When KCuO (Pnma) is calculated with HSE06, the energy of formation is -0.99 eV per atom.
We ran PBE on NbRuRhCu (P4mm) and found that its energy of formation is -0.22 eV per atom.
We ran PBE on Cs3TaS4 (I-43m) and found that its energy of formation is -1.28 eV per atom.
When 3R-calcium disilicide (R3̄m) is calculated with AM05, the energy of formation is -0.42 eV per atom. When CaSi2 (C12, R-3m) is measured, the formation enthalpy is -151 kJ/mol (298 K).
We ran PET-MAD-S 1.6 (machine-learned potential) on NaAlGe (P4/nmm) and found that its energy of formation is -0.26 eV per atom.
When MgAl₂S₄ (magnesium thioaluminate) (I4̄2m) is calculated with PBEsol, the energy of formation is -1.17 eV per atom.
We ran r2SCAN+rVV10 on TaSb₂ (tantalum diantimonide) (C2/m) (remark: doubtful: it includes the strain energy of another functional's geometry) and found that its energy of formation is -0.19 eV per atom.
We ran HSE06+D3 on ZnSc₂S₄ thiospinel and found that its energy of formation is -1.87 eV per atom.
When NaNbO₂(OH)₂ (Pc) is calculated with PBEsol, the energy of formation is -1.95 eV per atom.
When Mn₂Ni₄SnGe (R3̄m) is calculated with r2SCAN, the energy of formation is -0.26 eV per atom.
When NaCaSb (Pnma) is calculated with r2SCAN+rVV10, the energy of formation is -0.96 eV per atom.
When Na₃InO₃ (C2/m) is calculated with PBE, the energy of formation is -1.35 eV per atom.